GGA-PBEsol gives SnPbHf$_2$O$_6$ (space group R3m, No. 160) a G$_H$ of 59.03 GPa, a VRH Young's modulus of 154.4 GPa, a maximum phonon frequency at Γ (simulation cell) of 800.4 1/cm, a ΔH$_{mix}$ relative to PbHfO$_3$ (R3c) and SnHfO$_3$ (R3c) of 3.759 meV atom⁻¹, a Poisson's ratio (Hill) of 0.308 and a polycrystalline longitudinal sound velocity of 4.842 km s⁻¹. GGA-PBEsol gives MgAg$_2$SnSe$_4$ (space group I-42m, No. 121) a G$_H$ of 12.72 GPa, a VRH Young's modulus of 35.27 GPa, a stiffness matrix element C11 of 59.97 GPa, a stiffness matrix element C12 of 47.67 GPa, a stiffness matrix element C13 of 46.36 GPa and a stiffness matrix element C33 of 63.84 GPa.